Simulation summary

HSE06 run on Al5GaN5P in P3m1 finished: calculated energy gap = 0.00 eV
optPBE-vdW run on Hf2RhNi3Al2 in P3m1 finished: calculated energy gap = 0.00 eV
HISS+SOC run on PbCd3STe3 in P3m1 finished: calculated energy gap = 1.04 eV
HSE06 run on CuCa2LiH6 in Fm-3m finished: calculated energy gap = 1.01 eV
DSH run on wolframite-type indium orthoniobate finished: calculated energy gap = 5.75 eV
SOGGA run on Ni2As in Fm-3m, (111) face, film 6.2 angstroms in thickness finished: calculated energy gap = 0.00 eV
PBEsol0 run on Pb7Fe7F34 in C2/m (remark: not the ground state) finished: calculated energy gap = 2.11 eV
DD-RSH-CAM run on Ag2MgSiS4 in I-4 finished: calculated energy gap = 3.47 eV
r2SCANh run on calcium gadolinium oxoborate in Cm finished: calculated energy gap = 5.94 eV
DSH run on Sr3CaS3O in Amm2 finished: calculated energy gap = 4.65 eV
r2SCAN run on SrSi2 in Pnma finished: calculated energy gap = 0.82 eV [measured: SrSi2 (SrSi2 type, P4332): band gap = 0.04 eV (thermal gap from carrier density at 180-300 K, Hall carrier density)]
HSE06 run on CuTlLiF6 in P-31c finished: calculated energy gap = 3.24 eV
revM11 run on Mg2Cd2STe3 in P3m1 finished: calculated energy gap = 6.09 eV
r2SCAN run on SrTaO2N in Pmc21 finished: calculated energy gap = 1.59 eV [measured: SrTaO2N (I4/mcm): band gap = 2.1 eV]
r2SCAN+rVV10 run on Dy2NdK3Se6 in C2/m (remark: 4f levels left out) finished: calculated energy gap = 2.20 eV
PBEsol run on Cs2Ge2Se5 in P21/c finished: calculated energy gap = 1.89 eV
HSE06 run on PaLa2Rb3Se6 in C2/m finished: calculated energy gap = 0.00 eV
PBEsol run on RuFeN4 in P2/m, superlattice, 1/1 stacking finished: calculated energy gap = 0.00 eV
HSE06 run on Ba2AsBr in R-3m finished: calculated energy gap = 1.85 eV
HSE06 run on Li3Mg2WO6 in C2/m finished: calculated energy gap = 1.82 eV
LDA run on Cr2Ti2HfN5 in R3m, (0001)-plane biaxial strain: +2.4%, cell clamped out of plane finished: calculated energy gap = 0.00 eV
LDA run on zirconium triselenide in P21/m finished: calculated energy gap = 0.21 eV [measured: optical gap = 1.25 eV (ZrSe3 type)]
HSE06 run on CrNiNa2F7 in Imma finished: calculated energy gap = 5.10 eV
MS2 run on LiRbSe in P4/nmm finished: calculated energy gap = 2.98 eV